Computed values

GaSnON in Pca21 by r2SCAN+rVV10 => mean phonon frequency (Ga) 242 cm-1, mean phonon frequency (Sn) 138 cm-1, mean phonon frequency (O) 407 cm-1, mean phonon frequency (N) 582 cm-1
tavorite LiCr(PO4)F by r2SCAN+U => energy above hull 0.0 meV/atom, density 3.40 g/cm³
Yb2Ga in Pnma by DFT (r2SCAN) => states at the Fermi level per eV per atom of its element (Yb 5d) 0.61, states at the Fermi level per eV per atom of its element (Yb 4f) 1.29, states at the Fermi level per eV per atom of its element (Ga 4s) 0.013, states at the Fermi level per eV per atom of its element (Ga 4p) 0.92
Ta2WC3 in #164 by DFT (r2SCAN) => shear modulus 214 GPa, Young's modulus 535 GPa
La3Al2TiO9 in C2/m by r2SCAN+U => electrons per atom (filled shells, La 5d) 1.1, band centre from the valence band top (filled shells, La 5d) -5.72 eV, electrons per atom (filled shells, La 4f) 0.2, band centre from the valence band top (filled shells, La 4f) -4.62 eV, electrons per atom (filled shells, Al 3p) 0.6, band centre from the valence band top (filled shells, Al 3p) -6.94 eV
RbKF6 in #12 by DFT (r2SCAN) => theoretical least direct gap 1.06 eV
Mg6AgZn5 in Cmmm by DFT (r2SCAN) => resistivity times mean free path along worst axis 11.2 ×10⁻¹⁶ Ω m²
Si→Al substitution at the NiSi(212)/Si(001) junction interface, 2D concentration of 1.69×10¹⁴ atoms per cm² by hybrid DFT (HSE06) (remark: a nearly equal site gives another shift; an idealized interface; the same calculation in r2SCAN failed its lab check) => electron barrier 0.81 eV, hole barrier 0.34 eV
Ge/In0.125Ga0.875As0.5625P0.4375 on a (110) Ge substrate by HSE06 with spin–orbit coupling => hole barrier from the first layer into the second 0.724 eV, theoretical first layer's gap 0.716 eV, theoretical second layer's gap 1.530 eV
Fe4Al3Si in #123 by r2SCAN+DMFT at 600 K with a fixed double counting => magnetic ions' share of the states at the poorer edge of the gap by DMFT, taken as 0 if there is no gap or a wide band sets it 0.00 %, mean lasting moment of the Fe atoms by DMFT 0.69 μB
amorphous tin indium aluminum oxide (In/(Sn+In+Al) = 0.27, Al/(Sn+In+Al) = 0.11) by r2SCAN+rVV10 (remark: a learned potential made the glass; this method failed its lab check; its conductivities tend to be low) => Allen-Feldman thermal conductivity at 300 K 0.801 W/(m K), thermal diffusivity at 300 K 0.326 mm²/s
skutterudite IrSb3 by the study of doping limits (r2SCAN+rVV10, against HSE06's band edges) => p-type doping limit above the valence-band top -0.91 eV, n-type doping limit below the conduction-band bottom -0.59 eV
CoPd7Ga4 in #6 by DFT (r2SCAN) => net magnetic moment 0.00 μB per atom
C7H9Cl3GaN in #2 by r2SCAN+rVV10 => electron mass (at 5° from c) 4.8 m_e, electron mass (at 17° from [110]) 24 m_e
Ca3Ni2Si4 in #12 by DFT (r2SCAN) => nearest neighbours (Ni–Si) 2.22 Å, nearest neighbours (Ca–Si) 3.11 Å
Ti8PtAg3 in P4/mmm by DFT (r2SCAN) => interband ε2 (0.5 eV) 41, interband ε2 (0.75 eV) 35, interband ε2 (1 eV) 36, interband ε2 (1.25 eV) 29, interband ε2 (1.5 eV) 38, interband ε2 (2 eV) 27
KS in #194 by PET-OMat-S (machine-learned potential) => lowest optical phonon at the zone centre (negative if imaginary) 35.61 cm⁻¹
Cs2S2O6 in #186 by DFT (r2SCAN) => mean Bader charge (Cs) 0.92 e, mean Bader charge (S) 3.28 e, mean Bader charge (O) -1.40 e
film of KI(110) on CuInSe2(110) by r2SCAN+rVV10 with HSE06 band edges => valence offset (film less substrate) -1.69 eV, conduction offset (film less substrate) 2.28 eV
AlNiCu in #99 by HISS => density of states within about 0.2 eV of the Fermi level 0.286 states/eV per atom
Sn2Si3 in #160 by GFN1-xTB (tight binding) => volume 26.1 Å³ per atom
Sr4ZrTi3O12 in #47 by DFT (r2SCAN) => energy above hull 26 meV/atom, cohesive energy 6.51 eV/atom, density 5.16 g/cm³
Hf3C2As in P63/mmc by DFT (r2SCAN) => mean interband ε2 from 800 to 2500 nm 11
AuCrGeSe3 in #63 by DFT (r2SCAN) => elastic constant (C44) 24.2 GPa, elastic constant (C55) 29.4 GPa, elastic constant (C66) 37.1 GPa
Y2In2AlSn3 in #47 by DFT (r2SCAN) => mean Bader basin volume (Y) 16.9 Å³, mean Bader basin volume (In) 25.9 Å³, mean Bader basin volume (Al) 22.4 Å³, mean Bader basin volume (Sn) 29.1 Å³
Li2ThI6 in P-31c by r2SCAN+rVV10 => electrons per atom (filled shells, Th 6d) 2.3, electrons per atom (filled shells, Th 5f) 0.6, band centre from the valence band top (filled shells, Th 5f) -0.70 eV, electrons per atom (filled shells, I 5p) 5.3, band centre from the valence band top (filled shells, I 5p) -1.17 eV
CuSiAsS in R3m by hybrid DFT (HSE06) => theoretical band gap 1.03 eV
CaMg2Sn3 in #65 by DFT (r2SCAN) => nearest neighbours (Mg–Sn) 3.13 Å, nearest neighbours (Ca–Sn) 3.24 Å
Ti3Al(0001) covered by Hf2Te(100) by r2SCAN+rVV10 => work of separation 2.68 J/m², shortest distance across 2.77 Å, contact potential -0.29 eV
CrO(OH) in #31 by r2SCAN+U => mean electron effective mass 1.90 electron masses
amorphous Sb27Ge5Te56S12 by r2SCAN with HSE06's shift (remark: a learned potential made the glass; this method failed a lab check: Tauc gap, between like materials) => theoretical Tauc gap 0.770 eV
CrTaF6 in #225 by r2SCAN+U => electron density of states mass 9.8 m_e, effective density of conduction states at 300 K 7.6e+20 per cm³, distance to the next conduction band of its spin 0.00 eV, hole mass 3.5 m_e, hole density of states mass 12 m_e, effective density of valence states at 300 K 1.1e+21 per cm³